Calculated properties

When CdBeSi$_2$N$_4$ (I$\bar{4}$) is calculated with HSE, the magnetic moment is 0.00 μB/formula unit.
We ran r²SCAN on U$_2$Ni$_2$Sn (P4/mbm) and found that its total magnetic moment is 0.00 μB per formula unit.
When ThCr2Si2-type NpCo$_2$Si$_2$ is calculated with GGA-PBEsol (remark: not the ground state), the total magnetic moment is 3.77 μB per formula unit.
We ran DFT-LDA on VW$_3$S$_7$Se (P3m1) (remark: doubtful: the smearing may have much effect on the result) and found that its magnetic moment is 0.03 μB per formula unit.